DFT results

Within r2SCAN+rVV10, monoclinic LiGeO2F (C2/m, no. 12) is found to have a volume of 9.4 A^3/atom. Within r2SCAN, Ti13Fe2 (P-1) is found to have a net spin moment of 0.00 μB/atom. The (010) surface of Y2IrO6 (P21/c) (ending in O over O and Y) was studied in r2SCAN, where its position of filled surface states above the valence band edge equals 0.27 eV and its scalar surface stress ½ Tr f (positive if tensile) equals -0.3 N/m. Within r2SCAN, tetragonal Ca2CoAl4Ge2 (I4/mmm, no. 139) is found to have a plasma energy ħω_p of 3.0 eV, a root mean square electron velocity on the Fermi surface of 0.52 ×10⁶ m/s, a total density of states at EF (spin up + spin down) of 0.24 per eV per atom, an electron-phonon coupling parameter λep of 0.26, a λtr of 0.28 and a λtr-weighted median phonon energy of 26 meV. A Ni atom occupying a Lu lattice site (NiLu) in orthorhombic LuBiO3 (Pnma, no. 62) was studied in r2SCAN with HSE06 band edges, where its ZPL position for hole capture by a center of charge -3 equals 2.52 eV, its relaxation energy E_rel (hole capture, initial charge -3) equals 1.24 eV, its mean phonon energy of the q → q + 1 hole-capture transition with q = -3 equals 31 meV, its lower bound on the HR factor for hole capture at charge -3 equals 39.4 and its emission maximum assuming radiative hole capture by a center of charge -3 equals 1.28 eV. tetragonal germanium dioxide (100) on cubic calcium selenide (100) was studied in r2SCAN+rVV10 with HSE06 band edges, where its valence band lineup (film measured from the substrate) equals -3.46 eV and its conduction band lineup (film measured from the substrate) equals -2.56 eV. Within r2SCAN, tetragonal V2H (I41/amd, no. 141) is found to have an unscreened free-electron (Drude) plasma energy of 5.19 eV, a lowest principal unscreened plasma frequency of 4.51 eV, a lowest plasmon energy ħω_pl of 8.73 eV, a fraction of incident sunlight absorbed by an opaque specimen of 40 %, a VLT (10 nm film) of 17 % and a width of the hyperbolic frequency range of 0.00 eV. Ge2S3 (Pnma) was studied in r2SCAN+rVV10, where its ⟨q_Bader⟩(Ge) equals 1.16 e and its ⟨q_Bader⟩(S) equals -0.78 e.